Simulation summary

Calculations on delafossite AlAuO₂ (R3̄m) with HSE06, with r2SCAN's spin-orbit correction yield a calculated band gap in the photodiode of 1.77 eV.